First-principles data

r²SCAN+rVV10 predicts that Bi4SbS7 (Cm) has a unit cell volume (Z = 2) of 609.6 Å³.
rev-vdW-DF2 gives PbGeCSe (P3m1) a cell volume V of 80.11 Å³, a number of atoms in the cell of 4 and a volume per atom of 20.03 Å³.
CHGNet 0.3.0 (machine-learned potential) gives CsSrH2F (P4/mmm) a unit cell volume (5 atoms) of 116.1 Å³.
r²SCAN+rVV10 gives CdMoTeO6 (P-421m) a volume of the unit cell of 248.9 Å³, a number of atoms in the cell of 18 and a volume per atom of 13.83 Å³.
DFT-HSE06 predicts that TiMoGe2Si2 (C2) has a unit cell volume (Z = 2) of 173.6 Å³.
DFT-r2SCAN gives Y2RhGe2 (C2/m) a unit-cell volume (20 atoms) of 412.4 Å³.
PET-OMAD-S (machine-learned potential) predicts that Ga3PAsSb (P3m1) has a unit cell volume (Z = 1) of 141.6 Å³.
r²SCAN-L predicts that Hf2SiGe (P4/mmm) has a volume of the unit cell of 78.01 Å³, a number of formula units Z of 1 and a volume per atom of 19.50 Å³.